First-principles data

SnNiCo3Y (space group P2/m); DFT (PBEsol); mixing enthalpy with respect to Cmmm YNi4Sn and Cmmm YCo4Sn 24.19 meV per atom; Poisson's ratio νH in the Hill approximation 0.289; polycrystalline longitudinal elastic wave velocity vl 5.234 km s⁻¹; transverse elastic wave velocity in the polycrystal 2.853 km s⁻¹; Debye temperature from elastic wave velocities 386.7 K